Computed values

r²SCAN+rVV10 run on SrBi5O9 [P1] finished: Pugh's ratio B/G = 2.33, v_l = 3.41 km s⁻¹, transverse sound velocity = 1.78 km s⁻¹, average elastic wave velocity v_m = 1.99 km s⁻¹, characteristic Debye temperature Θ = 230 K, minimum lattice contribution to the thermal conductivity = 0.58 W/(m K)
r²SCAN+rVV10 run on P-3m1 HfTe2(0001) on I4/mmm Sr2TiO4(110) finished: minimum distance across the interface d_min = 2.92 Å, interfacial dipole = 0.08 eV
r2SCAN meta-GGA run on Sc2Sn [P63/mmc] finished: C_abs/V of a small sphere in water (400–700 nm) = 15 μm²/μm³, C_abs/V of a small sphere in water (700–1350 nm) = 5.5 μm²/μm³
PET-OMAD-S (machine-learned potential) run on NiCu4 [I4/m], +2.4% biaxial strain in the (001) plane finished: total energy per atom referenced to zero strain = 4.561 meV atom⁻¹, mean in-plane normal stress in the tension-positive convention = 2.447 GPa
r²SCAN+U run on GaHfMoO6 [P42nm] finished: conduction-band effective mass parallel to the ab plane = 6.4 m0, conduction-band effective mass along c = 17 m0
r2SCAN meta-GGA run on InAsO3 [Pnma] finished: energy separation between the two highest valence bands = 0.00 eV
r2SCAN meta-GGA run on Ti10AuSn6 [P-31m] finished: DOS at E_F = 0.55 per eV per atom
HSE06 hybrid DFT run on BaCaAu2Bi2 [P-3m1] finished: G_VRH = 24.77 GPa, E_Hill = 62.61 GPa, elastic constant C11 = 112.6 GPa, elastic constant C12 = 50.04 GPa, elastic constant C13 = 18.00 GPa, elastic constant C33 = 48.91 GPa
HSE06 hybrid DFT run on Ba3SiS3O2 [Cmm2] finished: median of the optical transition energies = 8.163 eV
DFT (PBEsol) run on CdScGaSe2Te2 [C2] finished: electron effective mass m* = 0.57 m0
r²SCAN+rVV10 run on TlMgSbCl6 [P312] finished: energy separation between the two highest valence bands = 1.22 eV
r2SCAN meta-GGA run on Ba2Sr2Ca3 [R-3m] finished: mean net atomic charge of Ba from Bader analysis = 0.43 e, mean net atomic charge of Sr from Bader analysis = 0.83 e, mean net atomic charge of Ca from Bader analysis = -0.82 e
r2SCAN meta-GGA run on Ba3Pd2 [R-3c] finished: ω_p = 2.04 eV, v_F,rms = 3.67 ×10⁵ m/s, ρ_0λ product = 46.4 ×10⁻¹⁶ Ω m², min. plasma freq. = 1.82 eV, max. plasma freq. = 2.42 eV, product of resistivity and electron mean free path along the most favourable axis = 34.1 ×10⁻¹⁶ Ω m²
r²SCAN+rVV10 with HSE06 band edges run on K2AgAs3Se6 [P21/c], F on Se's site, site 4e at 0.09 0.22 0.06 finished: zero-phonon line for electron capture in charge state 0 = 1.22 eV, reorganization energy for electron capture by the q = 0 defect = 0.80 eV, mean phonon energy ħω for electron capture at q = 0 = 10 meV, lower-bound Huang-Rhys factor for capture of an electron by the defect with charge 0 = 79.4, classical energy barrier to non-radiative electron capture by the defect in charge state 0 = 0.06 eV
r²SCAN+U run on Ba24AlV7O40 [I-4m2] finished: volume per atom = 17.4 Å^3/atom
r²SCAN+rVV10 run on EuI2F [P63/mmc] finished: volume per atom = 29.5 Å^3/atom
OFR2 run on RhCuF6 [Cm] finished: total magnetic moment per atom = 0.24 μ_B/atom
r²SCAN-L run on LiNbO3-type ZnSnO3 [R3c] finished: computed lowest direct band-gap energy E_dir = 1.551 eV; vs lab value: band gap = 3.4 eV
r²SCAN+rVV10 run on C5H6O6U [P21/c] finished: elastic stiffness constant C11 = 33.7 GPa, elastic stiffness constant C12 = 14.5 GPa, elastic stiffness constant C13 = 30.0 GPa, elastic stiffness constant C22 = 28.6 GPa, elastic stiffness constant C23 = 17.5 GPa, elastic stiffness constant C33 = 43.3 GPa
r²SCAN+D3(BJ) run on WVS3Se [Imm2] finished: a = 3.200 Å, unit-cell edge length b = 24.90 Å, c = 5.542 Å
r²SCAN+rVV10 run on C12H20S6 [I41/a] finished: DOS effective mass m_d* of the conduction band = 8.2 m0, effective density of states at the conduction band edge at room temperature = 5.9e+20 cm^-3, energy offset of the second conduction band from the first = 0.00 eV, effective mass (holes) = 4.2 m0, DOS effective mass m*_DOS (holes) = 5.9 m0, hole effective density of states (Nv) at room temperature = 3.6e+20 cm^-3
DFT-LDA run on SnGeO2 [Pc], +1% biaxial strain in (010), no Poisson relaxation finished: computed E_gap = 1.63 eV
r2SCAN meta-GGA run on hcp osmium finished: imaginary dielectric function ε_2 (interband only) at 0.5 eV = 20, imaginary dielectric function ε_2 (interband only) at 0.75 eV = 15, imaginary dielectric function ε_2 (interband only) at 1 eV = 15, imaginary dielectric function ε_2 (interband only) at 1.25 eV = 23, imaginary dielectric function ε_2 (interband only) at 1.5 eV = 18, imaginary dielectric function ε_2 (interband only) at 2 eV = 9.3
r²SCAN with spin–orbit coupling run on MgNb2O4 [Pbcm] finished: Seebeck coefficient along a at zero doping and T = 900 K = 389 uV/K, intrinsic c-axis thermopower at 900 K = 343 uV/K
r2SCAN meta-GGA run on La2PtCuGe2 [P-6m2] finished: elastic stiffness constant C11 = 165 GPa, elastic stiffness constant C12 = 88.4 GPa, elastic stiffness constant C13 = 54.4 GPa, elastic stiffness constant C33 = 123 GPa, elastic stiffness constant C44 = 39.3 GPa
HSE06 hybrid DFT run on Mg5ZnIn2 [C2/m], neutral zinc-on-indium antisite defect, pure-element reservoirs, 32-atom supercell (remark: doubtful: it includes the strain energy of another functional's geometry) finished: energy of formation = 0.14 eV
r2SCAN meta-GGA run on SrMg5 [P6/mmm], (10-10) face (remark: on the SrMg side of (10−10), next to Mg and Sr) finished: E_FS(H2 dissociation, adjacent fragments, r²SCAN) = -0.80 eV
PBEsol+DMFT run on IrNi [I41/amd] finished: largest local d moment surviving at long times in the paramagnet = 0.111 μ_B, instantaneous d-shell moment (maximum over sites) = 1.055 μ_B, quasiparticle mass renormalisation = 1.281
r2SCAN meta-GGA run on NbV2Mn6 [I4/mmm] finished: volume per atom = 14.5 Å^3/atom
r²SCAN+rVV10 run on C24H22Na2O12P4 [P-1] finished: elastic stiffness constant C45 = 3.9 GPa, elastic stiffness constant C46 = -1.6 GPa, elastic stiffness constant C56 = -2.5 GPa
r2SCAN meta-GGA run on RbAgH2 [I-42d] finished: electric field gradient (EFG) V_zz at hydrogen nuclei = 0.70 ×10²¹ V/m², η of the EFG at H = 0.17, absolute value of eQV_zz/h at the hydrogen nucleus = 0.048 MHz, highest H NQR frequency = 0.038 MHz
SevenNet-0 (machine-learned potential) run on CdMg4S4Se [I-4m2] finished: lowest q = 0 optical phonon frequency ν_opt (minus sign if imaginary) = 54.17 cm^-1